Computed values

According to DFT (r2SCAN), Hf₂PZn (space group P2₁/m) (remark: metallic, and in good metals electrons carry most of the heat) has a Pugh's ratio B/G of 1.76, a longitudinal elastic wave velocity (v_l) of 4.83 km/s, a transverse wave speed c_T of 2.74 km/s, an average speed of sound of 3.05 km/s, a Debye temperature T_D of 354 K and an amorphous limit of the lattice thermal conductivity of 0.87 W/mK.

At the DFT (r2SCAN) level, the (010) face of Ga₅P₃Te₃ (space group Cm) shows an E_surf of 0.47 J/m^2.

At the DFT (r2SCAN) level, the (001) face of GdKNaNbO₅ (space group P4/nmm) (terminated by a half layer of K over O) shows an E_surf of 0.64 J/m^2.

At the DFT (PBEsol) level, Ga₅N₄Sb (space group Imm2) (with the lattice vectors of Ga₅N₄As) shows a wavenumber of the lowest-lying optical phonon at the Brillouin zone centre (negative if imaginary) of 62.72 cm⁻¹.